DFT results

[r2SCAN] Ni3Ir3Ga2 (Pmmm): average Bader volume of Ni = 10.3 Å3, average Bader volume of Ir = 17.1 Å3, average Bader volume of Ga = 9.8 Å3
[r2SCAN] Na2Ra4W2O11 (Amm2): average Bader volume of Na = 8.5 Å3, average Bader volume of Ra = 27.1 Å3, average Bader volume of W = 9.4 Å3, average Bader volume of O = 15.3 Å3
[r²SCAN+rVV10] BaCaBi (I4/mmm): average Bader volume of Ba = 33.2 Å3, average Bader volume of Ca = 18.6 Å3, average Bader volume of Bi = 59.4 Å3
[r²SCAN+rVV10] Ba6As2I3Cl (C2/m): average Bader volume of Ba = 30.8 Å3, average Bader volume of As = 46.7 Å3, average Bader volume of I = 52.1 Å3, average Bader volume of Cl = 34.7 Å3